Calculated properties

As2Se2S in C2/m, N on S's site, in the growth that favours it most by r2SCAN+rVV10 with HSE06 band edges -> formation energy with Fermi level in mid gap 2.19 eV
praseodymium indate perovskite, magnesium substitutional on praseodymium, at the chemical potential limit most favorable to the defect by r2SCAN with HSE06 band edges -> formation energy with Fermi level in mid gap 1.19 eV
yttrium cobaltite in Pnma, #62, yttrium vacancy, at the chemical potentials of the host's decomposition phases by r2SCAN with HSE06 band edges (remark: further charges may be stable) -> formation energy with Fermi level in mid gap 3.57 eV
SrCa2Te3 in Immm, #71, calcium self-interstitial, at the chemical potential limit most favorable to the defect by r2SCAN+rVV10 with HSE06 band edges (remark: further charges may be stable) -> formation energy with Fermi level in mid gap 1.38 eV
Cu2CdGeSe3S in Cm, #8, selenium-on-sulfur antisite, at the chemical potential limit most favorable to the defect by r2SCAN with HSE06 band edges -> formation energy with Fermi level in mid gap -0.05 eV
ordered Ga0.5Al0.5N in P3m1, #156, nitrogen-on-gallium antisite, at the chemical potential limit most favorable to the defect by r2SCAN with HSE06 band edges -> formation energy with Fermi level in mid gap 8.78 eV
perovskite SrHfS3 in Pnma, interstitial H, in the growth that favours it most by r2SCAN with HSE06 band edges -> formation energy with Fermi level in mid gap 0.88 eV
sodium metaphosphate in P-1, #2, oxygen vacancy, 2i site at (0.13, 0.73, 0.51), under the growth conditions most favorable for the defect by r2SCAN with HSE06 band edges (remark: further charges may be stable) -> formation energy with Fermi level in mid gap 1.09 eV
ordered CdTe0.75Se0.25 in Pmm2, #25, indium substitutional on cadmium, at (0, 0, 0) on Wyckoff site 1a, growth optimized to form this defect by r2SCAN+rVV10 with HSE06 band edges -> formation energy with Fermi level in mid gap -0.14 eV
BaCaGa4O8 in Imm2, #44, oxygen vacancy, 4d (0, 0.33, 0.08), growth limit minimizing the defect's ΔHf by r2SCAN with HSE06 band edges (remark: further charges may be stable) -> formation energy with Fermi level in mid gap 0.26 eV
BaAl2Te4 in P4/nbm, #125, potassium substitutional on barium, at the chemical potential limit most favorable to the defect by r2SCAN+rVV10 with HSE06 band edges (remark: further charges may be stable) -> formation energy with Fermi level in mid gap -0.10 eV
ordered Cd0.25Zn0.75Te in P-43m, #215, tellurium vacancy, at the chemical potential limit most favorable to the defect by r2SCAN+rVV10 with HSE06 band edges -> formation energy with Fermi level in mid gap 2.07 eV
ZnGa3ON3 in P1, Zn vacancy, site 1a at 0.16 0.82 0.25, in equilibrium with the phases into which the crystal would decompose by r2SCAN with HSE06 band edges -> formation energy with Fermi level in mid gap 4.18 eV
alpha-tin monoxide, sulfur substitutional on oxygen, at the chemical potential limit most favorable to the defect by r2SCAN+rVV10 with HSE06 band edges -> formation energy with Fermi level in mid gap 1.59 eV
CuScHfS4 in Imma, #74, magnesium substitutional on scandium, at the chemical potential limit most favorable to the defect by r2SCAN with HSE06 band edges -> formation energy with Fermi level in mid gap 0.33 eV
Ag2InAlTe4 in I-4, Ni on In's site, in the growth that favours it most by r2SCAN+rVV10 with HSE06 band edges -> formation energy with Fermi level in mid gap 0.88 eV
clinoenstatite-type magnesium metagermanate, magnesium self-interstitial, at the chemical potential limit most favorable to the defect by r2SCAN with HSE06 band edges (remark: further charges may be stable) -> formation energy with Fermi level in mid gap 2.77 eV
AgCuCdSnSe4 in I-4, #82, hydrogen interstitial defect, at the chemical potential limit most favorable to the defect by r2SCAN+rVV10 with HSE06 band edges -> formation energy with Fermi level in mid gap 1.27 eV
GaAl2As3 in Cc, #9, gallium vacancy, at the chemical potential limit most favorable to the defect by r2SCAN with HSE06 band edges -> formation energy with Fermi level in mid gap 2.61 eV
RhSnS in P21/c, N on S's site, in the growth that favours it most by r2SCAN with HSE06 band edges -> formation energy with Fermi level in mid gap 3.43 eV
Ta9VO25 in I-4, #82, iron substitutional on tantalum, Wyckoff position 8g (0.12, 0.68, 1.0), chemical potential limit giving the lowest defect formation energy by r2SCAN with HSE06 band edges (remark: further charges may be stable) -> formation energy with Fermi level in mid gap 1.73 eV
lithium calcium germanate in I-42m, #121, nitrogen substitutional on oxygen, at the chemical potential limit most favorable to the defect by r2SCAN with HSE06 band edges -> formation energy with Fermi level in mid gap 2.59 eV
SrMg2Bi2 in P-3m1, #164, strontium self-interstitial, at the chemical potential limit most favorable to the defect by r2SCAN+rVV10 with HSE06 band edges (remark: further charges may be stable) -> formation energy with Fermi level in mid gap 1.21 eV
ordered In0.5Al0.5N in I-42d, #122, magnesium substitutional on indium, at the chemical potentials of the host's decomposition phases by r2SCAN with HSE06 band edges (remark: further charges may be stable) -> formation energy with Fermi level in mid gap 1.09 eV
SrCa4P8 in C2/m, #12, silicon substitutional on phosphorus, 4i site at (0.45, 0, 0.34), under the growth conditions most favorable for the defect by r2SCAN with HSE06 band edges (remark: further charges may be stable) -> formation energy with Fermi level in mid gap 0.01 eV
AgPtO2 in P2/m, S on O's site, site 2n at 0.41 0.5 0.77, in equilibrium with the phases into which the crystal would decompose by r2SCAN with HSE06 band edges -> formation energy with Fermi level in mid gap 3.50 eV
AgInTeS in Cc, #9, tin substitutional on indium, at the chemical potential limit most favorable to the defect by r2SCAN+rVV10 with HSE06 band edges -> formation energy with Fermi level in mid gap 0.44 eV
ordered Mg0.75Zn0.25Se in P-43m, #215, zinc-on-magnesium antisite, at the chemical potential limit most favorable to the defect by r2SCAN+rVV10 with HSE06 band edges -> formation energy with Fermi level in mid gap 0.02 eV
MgSiP2 in Pna21, Al on Mg's site, in the growth that favours it most by r2SCAN with HSE06 band edges -> formation energy with Fermi level in mid gap 0.27 eV
sodalite-type Mg4P6N12S, fluorine substitutional on sulfur, at the chemical potential limit most favorable to the defect by r2SCAN with HSE06 band edges -> formation energy with Fermi level in mid gap 0.70 eV
PtS2 in R-3m, F on S's site, in the growth that favours it most by r2SCAN+rVV10 with HSE06 band edges -> formation energy with Fermi level in mid gap 1.08 eV
Cu2HgSnSe3S in Cm, #8, antimony substitutional on tin, at the chemical potential limit most favorable to the defect by r2SCAN with HSE06 band edges (remark: further charges may be stable) -> formation energy with Fermi level in mid gap 0.47 eV